ZrTiN2 (C2) by DFT-PBEsol -> cell volume 254.8 Å³, number of atoms in the cell 24
BaSrZnMoO6 (F-43m) by DFT-HSE06 -> cell volume 514.5 Å³, number of formula units Z 4, volume per atom 12.86 Å³
(O2)PtF6 (R-3) by r2SCAN+rVV10 -> unit cell volume (hexagonal axes, Z = 12) 1443 Å³, volume per atom 13.36 Å³
KLa3B24 (Im-3m) by DFT-r2SCAN -> conventional cell volume (Z = 2) 577.9 Å³
SbGaN2 (R3m) by DFT-r2SCAN (remark: doubtful: it relaxed to a cell whose proportions differ from the given one's by over 8%) -> conventional cell volume (hexagonal axes) 378.3 Å³, number of atoms in the cell 24
SnGe3Si4C8 (R3m) by DFT-PBEsol -> cell volume (hexagonal axes) 555.9 Å³, number of atoms in the cell 48
Li4Ba3Si2N6 (C2/m) by DFT-r2SCAN -> unit cell volume 402.3 Å³, number of formula units Z 2, volume per atom 13.41 Å³
TaRh (P4/mmm) by DFT-PBE -> conventional cell volume (2 atoms) 31.82 Å³, volume per atom 15.91 Å³
Ti4AlSnC2 (P-6m2) by DFT-PBEsol -> unit cell volume 112.7 Å³, number of formula units Z 1, volume per atom 14.08 Å³
Sc3SnO (Pm-3m) by DFT-r2SCAN -> volume of the conventional unit cell 87.05 Å³, number of atoms in the cell 5, volume per atom 17.41 Å³
ZrRuCoSi2 (I-4m2) by PET-OMat-S (machine-learned potential) -> unit cell volume (10 atoms) 147.2 Å³
C8H6O5Zn (C2/c) by r2SCAN+rVV10 -> unit cell volume (Z = 4) 792.8 Å³